BaSr2Zr3O9 [P4/mmm] was studied in GGA-PBE, where its volume of the conventional unit cell equals 223.6 Å³, its number of formula units Z equals 1 and its volume per atom equals 14.90 Å³.

Within PBE+D3, InGaAs2 [Pmc21] is found to have a volume of the conventional unit cell of 210.2 Å³ and a number of atoms in the cell of 8.

TaWSe4 [Pm] was studied in r2SCAN+rVV10, where its volume of the conventional unit cell equals 127.6 Å³ and its number of formula units Z equals 1.

Within r²SCAN, FrPaO<sub>3</sub> [Pm-3m, cubic] is found to have a volume of the conventional unit cell of 88.65 Å³, a number of atoms in the cell of 5 and a volume per atom of 17.73 Å³.

Within PET-OMat-S (machine-learned potential), LiCo2Ge [I4/mmm] is found to have a volume of the conventional unit cell (Z = 2) of 88.17 Å³.

Within r2SCAN+D3(BJ), C<sub>2</sub>I<sub>4</sub>O<sub>2</sub>Pt<sub>2</sub> [C2/c, monoclinic] is found to have a volume of the conventional unit cell (Z = 4) of 1156 Å³ and a volume per atom of 28.90 Å³.

Within SevenNet-l3i5 (machine-learned potential), ordered CdSn<sub>0.5</sub>Ge<sub>0.5</sub>O<sub>3</sub> [R3, rhombohedral] is found to have a volume of the conventional unit cell (hexagonal axes, 30 atoms) of 356.7 Å³.

BeB<sub>11</sub>C<sub>3</sub> [Cm, monoclinic] was studied in r²SCAN, where its volume of the conventional unit cell equals 213.0 Å³, its number of atoms in the cell equals 30 and its volume per atom equals 7.100 Å³.

SnHgS<sub>2</sub> [P3m1, trigonal] was studied in LDA (remark: doubtful: it relaxed to a cell whose proportions differ from the given one's by over 8%), where its volume of the conventional unit cell (4 atoms) equals 98.07 Å³.

Sc4Zr5 [P6/mmm] was studied in r²SCAN, where its volume of the conventional unit cell equals 211.2 Å³ and its number of formula units Z equals 1.

Within r²SCAN, InAlO<sub>3</sub> [I4/mcm, tetragonal] is found to have a volume of the conventional unit cell (Z = 4) of 197.4 Å³ and a volume per atom of 9.868 Å³.

Within PBE+D3(BJ), ordered Sn<sub>0.75</sub>Si<sub>0.25</sub>S<sub>2</sub> [C2/m, monoclinic] is found to have a volume of the conventional unit cell of 510.5 Å³ and a number of atoms in the cell of 24.